Computed values

According to DFT (PBEsol), Fe substituting for Co (site 1 of 2) in NbWCo6 [P-6m2] (1 in 18) has a cell length a of 5.069 Å, a cell length c of 4.070 Å, an average of the 12 shortest interatomic distances from the doping site of 2.514 Å and a change in average atomic volume of 0.087 %.